Computed values

According to DFT (r2SCAN), tetragonal PdZn3 (space group I4/mmm) (remark: metallic, and in good metals electrons carry most of the heat) has an electron thermal conductivity k_e at 300 K (WF law) of 81 W m⁻¹ K⁻¹, a Pugh's ratio B/G of 2.94, a longitudinal sound velocity of 4.61 km s⁻¹, a shear wave velocity of 2.23 km s⁻¹, an average acoustic velocity of 2.50 km s⁻¹, a Debye temperature θ_D of 310 K and a κ_min of 0.87 W m⁻¹ K⁻¹.
According to DFT (r2SCAN), rhombohedral Pd3Se2 (space group R32) (remark: metallic, and in good metals electrons carry most of the heat) has an electron thermal conductivity k_e at 300 K (WF law) of 28 W m⁻¹ K⁻¹, a Pugh's ratio B/G of 2.96, a longitudinal sound velocity of 4.12 km s⁻¹, a shear wave velocity of 1.99 km s⁻¹, an average acoustic velocity of 2.23 km s⁻¹, a Debye temperature θ_D of 249 K and a κ_min of 0.63 W m⁻¹ K⁻¹.